First-principles data

Calculations on BeNi$_3$Ce$_2$Si$_4$ [No. 115] with r²SCAN yield an unscreened free-electron (Drude) plasma energy of 2.86 eV, a lowest unscreened intraband plasma energy over electric-field directions of 1.68 eV, a lowest volume plasmon energy E$_p$ of 16.51 eV, a solar absorptance at zero transmittance of 46 %, a luminous transmittance of a 10 nm thick film of 30 % and a width of the photon-energy range with hyperbolic dispersion of 0.00 eV.
With r²SCAN, we obtain for VNiZn2 [P4mm] an unscreened free-electron (Drude) plasma energy of 3.63 eV, a lowest unscreened intraband plasma energy over electric-field directions of 3.39 eV, a lowest volume plasmon energy E$_p$ of 14.34 eV, a solar absorptance at zero transmittance of 40 %, a luminous transmittance of a 10 nm thick film of 16 % and a width of the photon-energy range with hyperbolic dispersion of 0.00 eV.
Calculations on MgAu6Sb [P4/mmm] with r²SCAN yield an unscreened free-electron (Drude) plasma energy of 5.68 eV, a lowest unscreened intraband plasma energy over electric-field directions of 5.12 eV, a negative of the ratio of the real to the imaginary part of the permittivity at 633 nm of 1.0, a solar absorptance at zero transmittance of 28 %, a luminous transmittance of a 10 nm thick film of 28 % and a width of the photon-energy range with hyperbolic dispersion of 0.00 eV.
Calculations on SnGa$_2$Y$_2$ [No. 65] with r²SCAN yield an unscreened free-electron (Drude) plasma energy of 3.49 eV, a lowest unscreened intraband plasma energy over electric-field directions of 3.10 eV, a lowest volume plasmon energy E$_p$ of 14.02 eV, a negative of the ratio of the real to the imaginary part of the permittivity at 633 nm of 0.07, a solar absorptance at zero transmittance of 44 % and a luminous transmittance of a 10 nm thick film of 28 %.